{"compound": "tetragonal Ta2Se(001) on a cubic C(100) substrate", "method": "r2SCAN+rVV10 with HSE06 band edges", "remark": "this method failed a lab check: a barrier's change between two metals on one substrate", "φBn [eV]": 3.76, "φBp [eV]": 1.54}
{"compound": "triclinic Sm2CoS2O14Te2", "space_group": "#2", "method": "r2SCAN+U and HSE06", "frequency of the strongest IR mode [cm^-1]": 1165, "IR intensity of the most intense mode [km/mol]": 2292, "IR intensity summed over all modes [km/mol]": 14328, "highest longitudinal-optic (LO) polar mode frequency [cm^-1]": 1228}
{"compound": "Y2VO5", "space_group": "C2/c", "system": "(110) surface, ending in O over VO", "method": "r2SCAN+U", "directionally averaged tensile surface stress [N/m]": 0.8}
{"compound": "tetragonal K3CrO8", "space_group": "#121", "method": "DFT (r2SCAN)", "mean K Bader volume [Å³]": 18.7, "mean Cr Bader volume [Å³]": 6.3, "mean O Bader volume [Å³]": 13.4}
{"compound": "rhombohedral Zr3Pb4TeO13", "space_group": "#160", "method": "r2SCAN+rVV10", "calculated bandgap energy [eV]": 2.0}
{"compound": "Ca5Ge3O11", "space_group": "P-1", "method": "Boltzmann equation in r2SCAN", "relative coherence contribution to the lattice thermal conductivity at room temperature (BTE, r2SCAN) [%]": 33.27, "lattice thermal conductivity anisotropy κ_max/κ_min at room temperature (r2SCAN)": 1.51, "r2SCAN phonon thermal conductivity κph in the direction of poorest heat conduction at room temperature [W m-1 K-1]": 1.55, "mean phonon Γ/ω (r2SCAN, 300 K) [%]": 3.1, "isotropic average of the lattice thermal conductivity tensor at room temperature (Boltzmann transport, r2SCAN meta-GGA) [W m-1 K-1]": 2.03}
{"compound": "cubic GaCuCoSc", "space_group": "#216", "method": "DFT (r2SCAN)", "CIELAB lightness": 73, "a* coordinate in CIELAB color space": 5, "b* coordinate in CIELAB colour space": 3, "CIE 1976 a,b chroma": 6}
{"compound": "(100) cubic Sc6MgS8 surface", "space_group": "#225", "method": "DFT (r2SCAN)", "remark": "on the ScS side of (100), next to Sc", "DFT-r2SCAN reaction barrier for CO2 dissociation from the adsorbed molecular precursor [eV]": 0.92, "r2SCAN final-state (FS) energy of CO2 split into neighbouring adsorbates [eV]": -0.35, "energy of the CO2 dissociation transition state with the r2SCAN functional [eV]": -0.31}
{"compound": "Fr2KGdF6", "space_group": "P-1", "method": "DFT (r2SCAN)", "hole mass mh at 13 degrees from [11−1] [m_e]": 19, "hole mass mh at 19 degrees from [1−10] [m_e]": 19, "hole effective mass at 16 degrees from the crystallographic c direction [m_e]": 19}
{"compound": "orthorhombic La4SiSbSe2", "space_group": "#74", "method": "SevenNet-0 (machine-learned potential)", "incompressibility [GPa]": 61}
{"compound": "LiCu3TiS4", "space_group": "P-43m", "method": "BLYP", "atomic volume [A^3/atom]": 20}
{"compound": "Pt3Al", "space_group": "P4/mbm", "method": "DFT (r2SCAN)", "unscreened Drude plasma frequency ħω_p [eV]": 3.85, "lowest principal unscreened plasma frequency [eV]": 3.35, "lowest bulk plasmon energy [eV]": 17.85, "solar absorptance of an opaque sample [%]": 40, "visible light transmittance of a 10 nm film [%]": 15, "hyperbolic window width [eV]": 0.00}